Calculations on Na$_{5}$Cl$_{4}$Br in No. 12 with r²SCAN yield a volume of the unit cell of 457.9 Å³ and a number of atoms in the cell of 20.

With r2SCAN+rVV10, we obtain for the potassium lanthanum zinc sulfide K$_{2}$La$_{2}$ZnS$_{5}$ in No. 156 a unit cell volume (Z = 1) of 268.6 Å³.

With r²SCAN, we obtain for lead thiosilicate in No. 40 a volume of the unit cell of 698.0 Å³ and a number of atoms in the cell of 28.

Calculations on Na$_{2}$Pt intermetallic in No. 194 with PBE yield a unit cell volume (Z = 2) of 130.0 Å³.